Computed values

At the PET-MAD-S 1.6 (machine-learned potential) level, Tl2ClBr (space group R-3m) shows a volume of the unit cell (hexagonal axes, 12 atoms) of 422.7 Å³.
According to DFT (r2SCAN), hexagonal PuNi5 (space group No. 191) has a volume of the unit cell (6 atoms) of 79.92 Å³.
According to DFT (PBE), rhombohedral ordered Sn1.5Ge1.5N4 (space group No. 166) has a volume of the unit cell (hexagonal axes, 42 atoms) of 501.4 Å³.
At the DFT (PBEsol) level, In8Ga2AsPSb8 (space group C222) shows a volume of the unit cell of 1270 Å³ and a number of formula units Z of 2.
At the DFT (r2SCAN) level, orthorhombic CuPtO2 (space group No. 47) shows a volume of the unit cell (4 atoms) of 47.60 Å³.
According to Stillinger-Weber (force field), rhombohedral Hg4STe3 (space group No. 160) has a volume of the unit cell (hexagonal axes) of 750.8 Å³ and a number of formula units Z of 3.
At the PET-OMat-S (machine-learned potential) level, rhombohedral InGaNAs (space group No. 160) shows a volume of the unit cell (hexagonal axes, 12 atoms) of 234.1 Å³ and a volume per atom of 19.51 Å³.
At the r2SCAN+rVV10 level, monoclinic Ni7PtGa16S32 (space group No. 8) shows a volume of the unit cell of 2175 Å³ and a number of formula units Z of 2.
At the DFT-LDA level, LaTaO4 (space group P-4m2) shows a volume of the unit cell of 71.96 Å³ and a number of atoms in the cell of 6.
At the DFT (r2SCAN) level, cubic Nb4GaTe8 (space group No. 216) shows a volume of the unit cell (Z = 4) of 1422 Å³.
According to hybrid DFT (HSE06), rhombohedral CoPtGe2Si2 (space group No. 166) has a volume of the unit cell (hexagonal axes) of 270.9 Å³ and a number of formula units Z of 3.
According to r2SCAN+rVV10, orthorhombic Ag2SnTeSe2 (space group No. 36) has a volume of the unit cell of 699.8 Å³, a number of atoms in the cell of 24 and a volume per atom of 29.16 Å³.
At the DFT (r2SCAN) level, orthorhombic BaSrAuGe3 (space group No. 69) shows a volume of the unit cell of 1274 Å³ and a number of atoms in the cell of 48.
At the DFT (r2SCAN) level, MgRh2In (space group Fm-3m) shows a volume of the unit cell of 249.7 Å³ and a number of atoms in the cell of 16.
At the DFT (r2SCAN) level, tetragonal ordered Sn0.5Ge0.5Se2 (space group No. 112) shows a volume of the unit cell of 353.8 Å³ and a number of atoms in the cell of 12.
At the r2SCAN+rVV10 level, tetragonal CsAu2P (space group No. 141) shows a volume of the unit cell (Z = 4) of 522.9 Å³ and a volume per atom of 32.68 Å³.
According to DFT (PBE), rhombohedral CuTiO2 (space group No. 166) has a volume of the unit cell (hexagonal axes) of 138.0 Å³ and a number of formula units Z of 3.
At the MS2 level, trigonal Co2Ge2Si (space group No. 164) shows a volume of the unit cell (5 atoms) of 63.87 Å³.
At the DFT-LDA level, In2Al3P4Sb (space group R3m) shows a volume of the unit cell (hexagonal axes) of 707.7 Å³ and a number of formula units Z of 3.
At the DFT (PBE) level, tetragonal Sr2AlNbO6 (space group No. 123) shows a volume of the unit cell of 123.4 Å³ and a number of formula units Z of 1.
According to optB88-vdW, NbPBr (space group P-6m2) has a volume of the unit cell of 127.5 Å³, a number of formula units Z of 2 and a volume per atom of 21.26 Å³.
At the DFT-LDA level, Cu2ZnSiO4 (space group C2/m) shows a volume of the unit cell (16 atoms) of 161.2 Å³.
At the PET-OMat-S (machine-learned potential) level, rhombohedral Zn2SeTe (space group No. 160) shows a volume of the unit cell (hexagonal axes) of 319.1 Å³ and a number of formula units Z of 3.
According to DFT (PBE), orthorhombic NaCu3O2 (space group No. 72) has a volume of the unit cell of 319.0 Å³, a number of atoms in the cell of 24 and a volume per atom of 13.29 Å³.
At the hybrid DFT (HSE06) level, BiAs3O6 (space group P21) shows a volume of the unit cell (Z = 2) of 362.0 Å³ and a volume per atom of 18.10 Å³.
At the vdW-DF2 level, Zr3AuZn2 (space group P4mm) shows a volume of the unit cell (Z = 1) of 124.7 Å³.
According to HISS, orthorhombic Ti4ZnCoN2 (space group No. 38) has a volume of the unit cell of 187.5 Å³ and a number of formula units Z of 2.
According to DFT (r2SCAN), monoclinic La6N5F (space group No. 15) has a volume of the unit cell of 885.1 Å³ and a number of atoms in the cell of 48.
According to DFT (r2SCAN), tetragonal BaRh2B2 (space group No. 139) has a volume of the unit cell of 174.8 Å³ and a number of atoms in the cell of 10.
At the DFT-LDA level, tetragonal AlNbO4 (space group No. 115) shows a volume of the unit cell (6 atoms) of 56.97 Å³.
According to r2SCAN+rVV10, monoclinic ordered Zr0.5Ti0.5Se2 (space group No. 10) has a volume of the unit cell (6 atoms) of 143.5 Å³.
According to DFT (PBE), face-centered cubic Pt has a volume of the unit cell (4 atoms) of 62.40 Å³ and a volume per atom of 15.60 Å³.